First-principles data

Within WC, SrCa2Ga4 [Immm] (under biaxial strain of +3.6% in the (001) plane) is found to have a D(E) averaged from about 0.2 eV below to about 0.2 eV above EF of 0.593 states/eV per atom. Within WC, ScSe4 [P4/mcc] is found to have a D(E) averaged from about 0.2 eV below to about 0.2 eV above EF of 0.296 states/eV per atom. TaW5Mo4 [P4/mmm] (under biaxial strain of +3% in the (001) plane) was studied in rSCAN (remark: doubtful), where its D(E) averaged from about 0.2 eV below to about 0.2 eV above EF equals 0.499 states/eV per atom. Within LDA, a (010)-oriented Au3Ge2 surface [P-1] (21.0 Å thick layer) is found to have a D(E) averaged from about 0.2 eV below to about 0.2 eV above EF of 0.357 states/eV per atom. Within HSE06, La2SrIn [P4/mmm] (remark: doubtful) is found to have a D(E) averaged from about 0.2 eV below to about 0.2 eV above EF of 1.241 states/eV per atom. CaPdAlSi2 [I-4m2] was studied in mBEEF, where its D(E) averaged from about 0.2 eV below to about 0.2 eV above EF equals 0.211 states/eV per atom. Within AM05, AlB2-type hafnium diboride (uniaxial strain ∥ [0001]: +1%) is found to have a D(E) averaged from about 0.2 eV below to about 0.2 eV above EF of 0.102 states/eV per atom, a strain energy of 1.277 meV/atom and a uniaxial stress (+ tensile, − compressive) of 4.402 GPa. Within rev-vdW-DF2, Nb7Au [P4/mmm] (remark: doubtful: the average over energy may be far from the value at the Fermi level itself, and can even change the other way) is found to have a D(E) averaged from about 0.2 eV below to about 0.2 eV above EF of 0.911 states/eV per atom. Within HSE06, NaCl-type gallium(II) telluride (uniaxial strain ∥ [111]: -1%) is found to have a D(E) averaged from about 0.2 eV below to about 0.2 eV above EF of 0.388 states/eV per atom, a ⟨vF⟩ of 11.61 10⁵ m/s, a strain energy of -0.282 meV/atom and a uniaxial stress (+ tensile, − compressive) of 0.138 GPa. ZrIrGa5 [P4/mmm] (+2% biaxial strain in the (001) plane) was studied in TPSS, where its D(E) averaged from about 0.2 eV below to about 0.2 eV above EF equals 0.422 states/eV per atom. Within r2SCAN, a (110)-oriented Pt4PdZn5 surface [P4/mmm] (6.0 Å thick layer) (remark: doubtful) is found to have a D(E) averaged from about 0.2 eV below to about 0.2 eV above EF of 0.273 states/eV per atom. Co4Ag3 [I4/mmm] was studied in r2SCAN, where its D(E) averaged from about 0.2 eV below to about 0.2 eV above EF equals 0.582 states/eV per atom, its DOS spin polarization near EF equals -61.32 % and its largest local spin magnetic moment μ_spin equals 1.874 μ_B. a (010)-oriented BaLa5Sb6 surface [C2/m] (13.9 Å thick layer) was studied in PBEsol (remark: doubtful: this method may have relaxed the cell to another structure than the given one), where its D(E) averaged from about 0.2 eV below to about 0.2 eV above EF equals 0.448 states/eV per atom. Within mBEEF, Cu2VTeS3 [Cm] (under biaxial strain of +0.75% in the (001) plane) is found to have a D(E) averaged from about 0.2 eV below to about 0.2 eV above EF of 0.542 states/eV per atom. Within LAK, Pt4Pb [I4/m] is found to have a D(E) averaged from about 0.2 eV below to about 0.2 eV above EF of 0.883 states/eV per atom. Within LDA, LaTi2Ga2 [I4/mmm] is found to have a D(E) averaged from about 0.2 eV below to about 0.2 eV above EF of 1.500 states/eV per atom and a largest local spin magnetic moment μ_spin of 0.000 μ_B. Within rev-vdW-DF2, NbWMoS6 [P3m1] (+3% [11-20] uniaxial strain, lateral dimensions fixed) is found to have a D(E) averaged from about 0.2 eV below to about 0.2 eV above EF of 0.311 states/eV per atom. Within TASK, the (100) surface of WCrB [Immm] (4.6 Å film) is found to have a D(E) averaged from about 0.2 eV below to about 0.2 eV above EF of 0.930 states/eV per atom. V2MoCrN4 [P-6m2] was studied in PBEsol, where its D(E) averaged from about 0.2 eV below to about 0.2 eV above EF equals 0.479 states/eV per atom, its VRH shear modulus G equals 250.9 GPa, its Hill-averaged Young's modulus equals 611.9 GPa, its C11 equals 644.6 GPa, its C12 equals 177.9 GPa and its C13 equals 203.3 GPa. Mn2Ag [I4/mmm] was studied in r2SCAN (remark: not the ground state; doubtful), where its D(E) averaged from about 0.2 eV below to about 0.2 eV above EF equals 0.838 states/eV per atom and its ⟨vF⟩ equals 3.666 10⁵ m/s. Within HSE06, a (100)-oriented YNiCuSi2 surface [I-4m2] (9.8 Å thick layer) is found to have a D(E) averaged from about 0.2 eV below to about 0.2 eV above EF of 0.439 states/eV per atom. Ca2IrBiO6 [R-3] was studied in PBEsol, where its D(E) averaged from about 0.2 eV below to about 0.2 eV above EF equals 0.593 states/eV per atom, its VRH shear modulus G equals 49.39 GPa, its Hill-averaged Young's modulus equals 130.7 GPa, its Voigt-Reuss-Hill Poisson ratio ν_VRH equals 0.323, its polycrystalline longitudinal sound velocity equals 5.126 km s⁻¹ and its transverse acoustic velocity vT in polycrystalline form equals 2.622 km s⁻¹. Within r2SCAN, AgCu5 [P4/mmm] (under 20 GPa) is found to have a D(E) averaged from about 0.2 eV below to about 0.2 eV above EF of 0.268 states/eV per atom. Within WC, MnIrCoGe [F-43m] (at 3 GPa) is found to have a D(E) averaged from about 0.2 eV below to about 0.2 eV above EF of 0.271 states/eV per atom, a ⟨vF⟩ of 5.642 10⁵ m/s, a DOS spin polarization near EF of 97.91 % and a largest local spin magnetic moment μ_spin of 3.246 μ_B.